{"compound": "triclinic TeSe", "space_group": "P1", "method": "r²SCAN", "calculated Kane energy parameter of the lowest vertical band-to-band transition [eV]": 2.34}
{"compound": "monoclinic Si3F10", "space_group": "Pm", "system": "gap: HSE06, wavelength: 589, thickness: 500", "method": "r²SCAN", "calculated Kane energy parameter of the lowest vertical band-to-band transition [eV]": 2.69}
{"compound": "monoclinic Mg3Te2Se2", "space_group": "P21/c", "system": "gap: HSE06, wavelength: 589, thickness: 500", "method": "r²SCAN", "calculated Kane energy parameter of the lowest vertical band-to-band transition [eV]": 0.10}
{"compound": "CuAl3As2Se2", "space_group": "P-4m2", "system": "gap: HSE06, wavelength: 1550, thickness: 500", "method": "r²SCAN", "calculated Kane energy parameter of the lowest vertical band-to-band transition [eV]": 0.00}